DFT results

the (110) InZn$_{2}$PN$_{4}$ surface [Pmn2$_{1}$] (In termination above N, from the bulk band edges) was studied in HSE06, where its VBM depth below vacuum equals 5.33 eV.